First-principles data

Q: What does r2SCAN+U give for Hg$_{7}$Mn$_{3}$F$_{20}$ (R$\bar{3}$m)?
A: The calculated density is 8.01 g/cm^3, the decomposition energy (negative if stable) is 25 meV per atom and the D(E$_{F}$) is 0.04 per eV per atom.

Q: What does r2SCAN give for BaGe$_{2}$ (P6/mmm)?
A: The calculated density is 5.52 g/cm^3, the crystal binding energy relative to isolated atoms is 3.80 eV/atom and the D(E$_{F}$) is 0.47 per eV per atom.
When BaGe2 (orthorhombic BaSi2 type, Pnma) is measured, the density is 5.14 g/cm³.

Q: What does r2SCAN+D4 give for SiTe (R3m)?
A: The calculated density is 4.98 g/cm^3 and the D(E$_{F}$) is 0.01 per eV per atom.

Task: estimate the r2SCAN result for Lu2Ni6Zn11 (R-3m) (no spin).
Answer: calculated density 8.93 g/cm^3, crystal binding energy relative to isolated atoms 3.08 eV/atom and D(E$_{F}$) 0.546 per eV per atom